InAl3P4 [P3m1] was studied in GFN1-xTB (tight binding), where its cell volume V (8 atoms) equals 181.9 Å³.
Within r2SCAN+rVV10, Na2BiAsSe4 [P2/m] is found to have a cell volume (Z = 1) of 197.1 Å³.
Gd3CHSe2 [No. 160] was studied in PBE, where its unit cell volume (hexagonal axes, 21 atoms) equals 408.7 Å³.
Within r²SCAN, Sc2AgGa2 [No. 12] is found to have a unit cell volume (Z = 4) of 383.6 Å³ and a volume per atom of 19.18 Å³.
CuVF5 [No. 15] was studied in r2SCAN+U, where its unit-cell volume equals 347.8 Å³, its number of formula units Z equals 4 and its volume per atom equals 12.42 Å³.
Within PET-OMat-S (machine-learned potential), FeIrPdMn [No. 119] is found to have a volume of the unit cell of 110.0 Å³ and a number of formula units Z of 2.
Within r2SCAN+rVV10, Ba2CuCl6 [No. 14] is found to have a volume of the unit cell of 488.9 Å³ and a number of atoms in the cell of 18.
CaCu6Ge2 [No. 139] was studied in r2SCAN+rVV10, where its unit cell volume (Z = 2) equals 261.2 Å³.